DFT results

Within r²SCAN, CuLa2SiSe (No. 194) is found to have a conventional cell volume (10 atoms) of 243.2 Å³ and a volume per atom of 24.32 Å³.
Within GGA-PBEsol, MgSbAs (I212121) is found to have a conventional cell volume (Z = 4) of 316.1 Å³ and a volume per atom of 26.34 Å³.